monoclinic Cd$_{2}$Sn$_{3}$O$_{8}$ [C2/m, No. 12] | r2SCAN | electron effective mass m*: 0.25 m_e